Computed values

At the r2SCAN+rVV10 level, amorphous C92H8 at 3.455 g/cm³ (remark: a learned potential made the glass) shows a modulus of elasticity of 982.790 GPa, an average coordination number of 3.903, an average nearest-neighbor bond length of 1.507 Å, an energy of formation of 0.596 eV atom⁻¹ and a hydrostatic pressure P of 38.859 GPa.